Formula	Space group	Theory	Result
Pd1 Se1 Si1	Pca2₁	r2SCAN+rVV10	volume of the unit cell 212.0 Å³; number of formula units Z 4; volume per atom 17.67 Å³
In3 Nb1 O6	P312	r²SCAN	unit cell volume (10 atoms) 172.7 Å³; volume per atom 17.27 Å³
NaTaO3	R3c	MACE-MPA-0 (machine-learned potential)	conventional cell volume (hexagonal axes) 367.6 Å³; number of formula units Z 6
Mg1 Sc2 Ti1	Cmmm	r²SCAN	cell volume (Z = 2) 176.8 Å³
Ga2Th2O7	Fd-3m	r²SCAN	unit-cell volume (88 atoms) 1120 Å³; volume per atom 12.73 Å³
ordered Rb₀.₅Cs₀.₅ScSe₂	P-6m2	PET-OMAD-S (machine-learned potential)	volume of the conventional unit cell (8 atoms) 218.1 Å³
Sr2Pd5Zn5	Pmmm	r²SCAN	conventional cell volume 219.4 Å³; number of formula units Z 1
Co2ZrSi2	I4/mmm	PBE	unit-cell volume (10 atoms) 135.4 Å³